Computed values

Task: estimate the DFT-r2SCAN result for ZrNi<sub>4</sub>P<sub>2</sub> in P4<sub>2</sub>/mnm.
Answer: intrinsic resistivity at 300 K 43.0 μΩ-cm

Task: estimate the DFT-PBEsol result for Y5SeS4 in I4/m.
Answer: intrinsic resistivity at 300 K 25.3 μΩ-cm

Q: What does DFT-r2SCAN give for Sc5O6 in C2/m?
A: The intrinsic resistivity at 300 K is 32.3 μΩ-cm.

Task: estimate the DFT-PBEsol result for ErFe4B in P6/mmm, #191.
Answer: intrinsic resistivity at 300 K 31.0 μΩ-cm

Task: estimate the DFT-PBEsol result for Mn2Ga5 in P4/mbm.
Answer: intrinsic resistivity at 300 K 35.0 μΩ-cm

Task: estimate the DFT-r2SCAN result for SrSnP in P4/nmm.
Answer: intrinsic resistivity at 300 K 47.0 μΩ-cm

Task: estimate the DFT-r2SCAN result for Mg<sub>6</sub>Pd<sub>3</sub>Sn in P4/mmm.
Answer: intrinsic resistivity at 300 K 8.8 μΩ-cm

Q: What does DFT-r2SCAN give for TaMoAs<sub>2</sub> in Imm2 (biaxially strained by -1% in the (100) plane)?
A: The intrinsic resistivity at 300 K is 25.5 μΩ-cm.

Q: What does PBEsol + spin-orbit coupling give for Ba<sub>4</sub>PtGa<sub>3</sub> in Pmm2?
A: The intrinsic resistivity at 300 K is 200.0 μΩ-cm.

Task: estimate the DFT-PBEsol result for Y<sub>4</sub>SbS<sub>3</sub> in Cmmm.
Answer: intrinsic resistivity at 300 K 39.9 μΩ-cm

Q: What does DFT-r2SCAN give for Nb<sub>3</sub>Ru in Immm?
A: The intrinsic resistivity at 300 K is 10.1 μΩ-cm.

Q: What does DFT-PBEsol give for Sc<sub>2</sub>O in P-3m1?
A: The intrinsic resistivity at 300 K is 48.7 μΩ-cm.

Q: What does DFT-PBEsol give for TaHfInC in P-6m2?
A: The intrinsic resistivity at 300 K is 26.6 μΩ-cm.

Q: What does DFT-PBEsol give for WZrTi<sub>2</sub>N<sub>4</sub> in Pmm2?
A: The intrinsic resistivity at 300 K is 32.1 μΩ-cm.

Q: What does DFT-PBEsol give for dicobalt boride in I4/mcm?
A: The intrinsic resistivity at 300 K is 15.0 μΩ-cm.
As measured, Co2B (I4/mcm) has a resistivity of 33 μΩ cm (298 K).

Task: estimate the DFT-r2SCAN result for LaRu<sub>2</sub>GeN in Cmcm.
Answer: intrinsic resistivity at 300 K 37.0 μΩ-cm